Calculated properties

r2SCAN+rVV10 gives SbS (P-3m1) a ΔE_hull of 79 meV atom⁻¹, an E_coh per atom of 3.12 eV per atom, a DOS(E_F) of 0.04 per eV per atom, a γ_bare of 0.20 mJ/(mol K²), a density ρ of 4.95 g/cm^3 and a heat of formation with spin-orbit effects included of -0.178 eV per atom.
DFT-r2SCAN gives LaPdSn5 (P4/mmm) a ΔE_hull of 115 meV atom⁻¹, an E_coh per atom of 3.86 eV per atom, a DOS(E_F) of 0.53 per eV per atom, a γ_bare of 8.68 mJ/(mol K²), a density ρ of 7.74 g/cm^3 and a heat of formation with spin-orbit effects included of -0.384 eV per atom.
DFT-r2SCAN predicts that Ni2PdSe4 (Fd-3m) has a ΔE_hull of 13 meV atom⁻¹, an E_coh per atom of 3.71 eV per atom, a DOS(E_F) of 0.45 per eV per atom, a γ_bare of 7.42 mJ/(mol K²) and a density ρ of 6.85 g/cm^3.
DFT-r2SCAN predicts that SrAg2As2 (I4/mmm) has a ΔE_hull of 41 meV atom⁻¹, an E_coh per atom of 3.18 eV per atom, a DOS(E_F) of 0.36 per eV per atom, a γ_bare of 4.25 mJ/(mol K²) and a density ρ of 6.77 g/cm^3.
DFT-r2SCAN gives Sc2Ag4Zn5 (Fmmm) a ΔE_hull of 94 meV atom⁻¹, an E_coh per atom of 2.60 eV per atom, a DOS(E_F) of 0.57 per eV per atom, a γ_bare of 14.9 mJ/(mol K²) and a density ρ of 7.10 g/cm^3.
DFT-r2SCAN gives Pt6AgZn10 (P-31m) a ΔE_hull of 81 meV atom⁻¹, an E_coh per atom of 3.47 eV per atom, a DOS(E_F) of 0.32 per eV per atom, a γ_bare of 12.9 mJ/(mol K²), a density ρ of 12.73 g/cm^3 and a heat of formation with spin-orbit effects included of -0.406 eV per atom.
DFT-r2SCAN predicts that LaPd6Al4 (P-6m2) has a ΔE_hull of 28 meV atom⁻¹, an E_coh per atom of 4.79 eV per atom, a DOS(E_F) of 0.49 per eV per atom, a γ_bare of 12.6 mJ/(mol K²) and a density ρ of 8.07 g/cm^3.
DFT-r2SCAN predicts that Ba2Pt6SnAs (C2/m) has a ΔE_hull of 56 meV atom⁻¹, an E_coh per atom of 5.16 eV per atom, a DOS(E_F) of 0.32 per eV per atom, a γ_bare of 7.5 mJ/(mol K²), a density ρ of 11.83 g/cm^3 and a heat of formation with spin-orbit effects included of -0.682 eV per atom.
DFT-r2SCAN gives CeNiSn3 (Cmmm) a ΔE_hull of 0.0 meV atom⁻¹, an E_coh per atom of 4.21 eV per atom, a DOS(E_F) of 0.35 per eV per atom, a γ_bare of 4.15 mJ/(mol K²), a density ρ of 7.67 g/cm^3 and a heat of formation with spin-orbit effects included of -0.531 eV per atom.
DFT-r2SCAN predicts that Li3CeZr2S6 (C2/m) has a ΔE_hull of 66 meV atom⁻¹, an E_coh per atom of 4.96 eV per atom, a DOS(E_F) of 0.53 per eV per atom, a γ_bare of 15.0 mJ/(mol K²) and a density ρ of 3.87 g/cm^3.
DFT-r2SCAN predicts that Sr4Pd2Cu (Cm) has a ΔE_hull of 49 meV atom⁻¹, an E_coh per atom of 3.11 eV per atom, a DOS(E_F) of 0.40 per eV per atom, a γ_bare of 6.65 mJ/(mol K²) and a density ρ of 4.70 g/cm^3.
r2SCAN+rVV10 gives SrScBi (I4/mmm) a ΔE_hull of 25 meV atom⁻¹, an E_coh per atom of 3.73 eV per atom, a DOS(E_F) of 0.66 per eV per atom, a γ_bare of 4.65 mJ/(mol K²), a density ρ of 6.02 g/cm^3 and a heat of formation with spin-orbit effects included of -0.806 eV per atom.